r2SCAN shifted to the HSE06 gap gives CsPuTeO6 [#74] a refractive index na at 589 nm of 2.02, a refractive index n along [010] at λ = 589 nm of 2.35 and a real part of the refractive index for E ∥ c at 589 nm of 2.10. r2SCAN+rVV10 shifted to the HSE06 gap gives PuP2O6F2 [#12] an index of refraction at 589 nm almost perpendicular to the ab-plane of 1.60, a refractive index n along [010] at λ = 589 nm of 1.73 and a principal refractive index at 589 nm (9° from a) of 1.74. r2SCAN+U shifted to the HSE06 gap gives Li4CoCr3O8 [P2/m] a refractive index at 589 nm normal to the ab plane of 2.00, a refractive index n along [010] at λ = 589 nm of 2.18 and a refractive index na at 589 nm of 2.18. r2SCAN shifted to the HSE06 gap gives cadmium sulphite-II [#14] a refractive index at 589 nm at 4° to the c axis of 1.76, a refractive index n along [010] at λ = 589 nm of 1.77 and a n (λ = 589 nm, E nearly ⊥ bc) of 1.81.